Computed values

compound  symmetry  functional  result
CsClO3  R3m  r²SCAN  unit cell volume (hexagonal axes, 15 atoms) 294.3 Å³
HoAuSb  F-43m  r²SCAN  unit cell volume (Z = 4) 305.8 Å³
In2Ga5As7  P1  PET-MAD-S 1.6 (machine-learned potential)  unit-cell volume (14 atoms) 341.0 Å³; volume per atom 24.35 Å³
GaTi₃O₈  C2/m, #12  r2SCAN+U  cell volume V (Z = 4) 501.1 Å³